| formula | symmetry | case | method | remark | initial-state BE shift [eV] |
|---|---|---|---|---|---|
| trigonal Mg2VO3 | P-3m1 | XPS V 2p signal, reference: vanadium, in space group 229 | r2SCAN | - | -0.88 |
| orthorhombic CaCu2O3 | Pmmn | XPS Cu 2p signal, reference: copper, in space group 225 | r2SCAN | Divalent Cu's line probably comes out about 2 eV too low, so even the shift's sign may be wrong | -0.24 |